First-principles data

## RuPd5 (space group P-62m)
HSEsol results
calculated band gap: 0.0 eV

## Fm-3m Pb(111) on Pnnm InS(101)
r2SCAN+rVV10 results
remark: this method failed a lab check: work of separation
work of separation: 0.669 J/m²

## Ga4Y2Sr6O15 (space group C2, monoclinic), Eu atom occupying an Y lattice site
r2SCAN with HSE06 band edges results
zero phonon line (hole capture at charge -1): 4.10 eV
relaxation energy (hole capture at charge -1): 0.84 eV
mean phonon energy (hole capture at charge -1): 63 meV
emission peak if radiative (hole capture at charge -1): 3.26 eV

## MgGaAlSe2TeS (space group P1), P1 order with 67% unlike pairs
PBEsol results
energy relative to the P1 order with 100% unlike pairs: 1.234 meV/atom

## γ′-NiFe3N
r²SCAN results
plasma frequency: 3.66 eV
rms Fermi velocity: 2.76 ×10⁵ m/s
resistivity times mean free path: 11.1 ×10⁻¹⁶ Ω m²
spin polarisation of current: -8 %

## Cd2YCsBr8 (space group C2/m, monoclinic)
r2SCAN+rVV10 results
electron density of states mass: 0.61 m_e
effective density of conduction states at 300 K: 1.2e+19 per cm³
distance to the next conduction band: 0.68 eV
hole mass: 2.7 m_e
hole density of states mass: 3.3 m_e
effective density of valence states at 300 K: 1.5e+20 per cm³

## Sn4Cu4Dy3 (space group Immm, orthorhombic), (011) surface, outermost layer DyCu, subsurface Sn
r²SCAN results
surface energy: 1.0 J/m2

## SrMo3(BO3)4 (space group P1)
r2SCAN+U results
mean on site force constant (Sr): 121 N/m
mean on site force constant (Mo): 399 N/m
mean on site force constant (B): 602 N/m
mean on site force constant (O): 336 N/m